DFT results

Compound, Space group, Theory, Result
tetragonal GaZnLa2, No. 123, DFT-r2SCAN, unscreened Drude plasma energy 3.23 eV; smallest eigenvalue of the unscreened plasma frequency tensor 2.96 eV; energy of the lowest plasmon mode 12.25 eV; plasmonic quality factor −ε_1/ε_2 at 633 nm 0.20; solar energy absorption of an opaque layer 38 %; daylight transmittance of a 10 nm film 20 %
cubic CdNi4Th, No. 216, DFT-r2SCAN, unscreened Drude plasma energy 1.98 eV; energy of the lowest plasmon mode 10.68 eV; plasmonic quality factor −ε_1/ε_2 at 633 nm 0.10; solar energy absorption of an opaque layer 42 %; daylight transmittance of a 10 nm film 25 %; average interband ε₂ between 800 and 2500 nm 52
tetragonal Ir3Ti5, No. 123, DFT-r2SCAN, unscreened Drude plasma energy 3.04 eV; smallest eigenvalue of the unscreened plasma frequency tensor 1.85 eV; energy of the lowest plasmon mode 13.62 eV; solar energy absorption of an opaque layer 42 %; daylight transmittance of a 10 nm film 15 %; width of the energy range where the principal components of Re ε differ in sign 0.00 eV
tetragonal Ru2MnV, No. 123, DFT-r2SCAN, unscreened Drude plasma energy 4.43 eV; smallest eigenvalue of the unscreened plasma frequency tensor 4.32 eV; energy of the lowest plasmon mode 10.23 eV; solar energy absorption of an opaque layer 35 %; daylight transmittance of a 10 nm film 9 %; width of the energy range where the principal components of Re ε differ in sign 0.00 eV